First-principles data

| crystal | symmetry | method | result |
|---|---|---|---|
| hexagonal MgSe2 | P6_3/mmc | r²SCAN+rVV10 | Se–Se nearest-neighbor distance 2.38 angstrom; distance between the nearest magnesium and selenium atoms 2.71 angstrom |
| orthorhombic Sc2MgZr4 | Cmmm | r2SCAN meta-GGA | Mg–Mg nearest-neighbor distance 3.11 angstrom; Sc–Sc nearest-neighbor distance 3.11 angstrom; Zr–Zr nearest-neighbor distance 3.11 angstrom |
| monoclinic Nb3V2W2 | C2/m | r2SCAN meta-GGA | distance between the nearest vanadium and tungsten atoms 2.66 angstrom; distance between the nearest niobium and vanadium atoms 2.74 angstrom; distance between the nearest niobium and tungsten atoms 2.77 angstrom |
| monoclinic Cs2BaHgBr6 | P2_1/c | r²SCAN+rVV10 | distance between the nearest mercury and bromine atoms 2.80 angstrom; distance between the nearest barium and bromine atoms 3.14 angstrom; distance between the nearest cesium and bromine atoms 3.59 angstrom |
| monoclinic Ti4Ta5Nb4 | C2/m | r2SCAN meta-GGA | distance between the nearest tantalum and niobium atoms 2.78 angstrom; distance between the nearest titanium and niobium atoms 2.80 angstrom; Ta–Ta nearest-neighbor distance 2.83 angstrom |
| CuAgIn4 | I4/mcm | r2SCAN meta-GGA | distance between the nearest copper and silver atoms 2.80 angstrom; distance between the nearest copper and indium atoms 2.83 angstrom |
| spinel MgRh2O4 | - | r2SCAN meta-GGA | distance between the nearest magnesium and oxygen atoms 2.00 angstrom; distance between the nearest rhodium and oxygen atoms 2.05 angstrom |
| monoclinic RbAgTmCl5 | C2/c | r²SCAN+rVV10 | distance between the nearest silver and chlorine atoms 2.57 angstrom; distance between the nearest thulium and chlorine atoms 2.57 angstrom; distance between the nearest rubidium and chlorine atoms 3.21 angstrom |
| orthorhombic Ba2AuUS5 | Cmc2_1 | r²SCAN+rVV10 | distance between the nearest gold and sulfur atoms 2.39 angstrom; distance between the nearest uranium and sulfur atoms 2.59 angstrom; distance between the nearest barium and sulfur atoms 3.04 angstrom |
| monoclinic CaCeAg2Br8 | P2/m | r²SCAN+rVV10 | distance between the nearest silver and bromine atoms 2.74 angstrom; distance between the nearest cerium and bromine atoms 2.79 angstrom; distance between the nearest calcium and bromine atoms 2.81 angstrom |
| triclinic C12H4N2S2 | P-1 | r²SCAN+rVV10 | distance between the nearest carbon and hydrogen atoms 1.08 angstrom; distance between the nearest carbon and nitrogen atoms 1.16 angstrom; C–C nearest-neighbor distance 1.37 angstrom; distance between the nearest carbon and sulfur atoms 1.69 angstrom |
| rhombohedral EuLuSe2 | R-3m | r2SCAN meta-GGA | distance between the nearest lutetium and selenium atoms 2.83 angstrom; distance between the nearest europium and selenium atoms 3.01 angstrom |
| orthorhombic La4Al3Sn | Pmm2 | r2SCAN meta-GGA | Al–Al nearest-neighbor distance 2.68 angstrom; distance between the nearest aluminum and tin atoms 2.78 angstrom; distance between the nearest lanthanum and aluminum atoms 3.33 angstrom; distance between the nearest lanthanum and tin atoms 3.33 angstrom |
| monoclinic TlScSnTe3 | P2_1/m | r²SCAN+rVV10 | distance between the nearest scandium and tellurium atoms 2.89 angstrom; distance between the nearest tin and tellurium atoms 2.89 angstrom; distance between the nearest thallium and tellurium atoms 3.31 angstrom |
| tetragonal Pt2MnGa | P4/mmm | r2SCAN meta-GGA | distance between the nearest platinum and gallium atoms 2.71 angstrom; distance between the nearest platinum and manganese atoms 2.71 angstrom |
| tetragonal Ni2RuRh | I-4m2 | r2SCAN meta-GGA | distance between the nearest nickel and rhodium atoms 2.54 angstrom; distance between the nearest nickel and ruthenium atoms 2.54 angstrom |
| rhombohedral Ba3Mn2IrO9 | R-3m | r2SCAN meta-GGA | distance between the nearest manganese and oxygen atoms 1.92 angstrom; distance between the nearest iridium and oxygen atoms 2.00 angstrom; distance between the nearest barium and oxygen atoms 2.83 angstrom |
| TaPd4Au3 | C2/m | r2SCAN meta-GGA | distance between the nearest tantalum and palladium atoms 2.74 angstrom; distance between the nearest palladium and gold atoms 2.76 angstrom |
| rhombohedral Ba2TiO3(TeO3) | R3 | r2SCAN meta-GGA | distance between the nearest titanium and oxygen atoms 1.81 angstrom; distance between the nearest tellurium and oxygen atoms 1.96 angstrom; distance between the nearest barium and oxygen atoms 2.77 angstrom |
| orthorhombic FrAuS | Cmcm | r²SCAN+rVV10 | distance between the nearest gold and sulfur atoms 2.32 angstrom; distance between the nearest francium and sulfur atoms 3.58 angstrom |
| orthorhombic Sc2ZrNiAg2Al3 | Amm2 | r2SCAN meta-GGA | distance between the nearest nickel and aluminum atoms 2.52 angstrom; distance between the nearest silver and aluminum atoms 2.68 angstrom; distance between the nearest scandium and nickel atoms 2.69 angstrom; distance between the nearest zirconium and nickel atoms 2.69 angstrom |
| Ba3PtIn2 | C2/c | r2SCAN meta-GGA | distance between the nearest platinum and indium atoms 2.77 angstrom; distance between the nearest barium and platinum atoms 3.20 angstrom |
| monoclinic Ca2ZrMoO6 | P2_1/c | r²SCAN+U | distance between the nearest molybdenum and oxygen atoms 2.02 angstrom; distance between the nearest zirconium and oxygen atoms 2.06 angstrom; distance between the nearest calcium and oxygen atoms 2.34 angstrom |
| hexagonal ErAgGe | P-62m | r2SCAN meta-GGA | distance between the nearest silver and germanium atoms 2.69 angstrom; distance between the nearest erbium and germanium atoms 2.94 angstrom |
| orthorhombic CsAgS | Cmcm | r²SCAN+rVV10 | distance between the nearest silver and sulfur atoms 2.36 angstrom; distance between the nearest cesium and sulfur atoms 3.54 angstrom |
| monoclinic CaIn2Sn6 | C2/m | r2SCAN meta-GGA | Sn–Sn nearest-neighbor distance 2.93 angstrom; distance between the nearest indium and tin atoms 3.19 angstrom; distance between the nearest calcium and tin atoms 3.26 angstrom |
| monoclinic C16H16 | P2_1/c | r²SCAN+rVV10 | distance between the nearest carbon and hydrogen atoms 1.09 angstrom; C–C nearest-neighbor distance 1.38 angstrom |
| Rb2Tl2PoO6 | C2/m | r2SCAN meta-GGA | distance between the nearest polonium and oxygen atoms 2.27 angstrom; distance between the nearest thallium and oxygen atoms 2.29 angstrom; distance between the nearest rubidium and oxygen atoms 2.90 angstrom |
| Cs4SnS4 | P42/nmc | r²SCAN+rVV10 | distance between the nearest tin and sulfur atoms 2.40 angstrom; distance between the nearest cesium and sulfur atoms 3.49 angstrom |
| orthorhombic Sc6RhZn5 | Cmmm | r2SCAN meta-GGA | distance between the nearest scandium and rhodium atoms 2.81 angstrom; distance between the nearest scandium and zinc atoms 2.84 angstrom |
| Ba4AgAu2 | Pnma | r2SCAN meta-GGA | distance between the nearest barium and gold atoms 3.27 angstrom; distance between the nearest barium and silver atoms 3.51 angstrom |
| rhombohedral Y6ReO12 | R-3 | r2SCAN meta-GGA | distance between the nearest rhenium and oxygen atoms 1.94 angstrom; distance between the nearest yttrium and oxygen atoms 2.19 angstrom |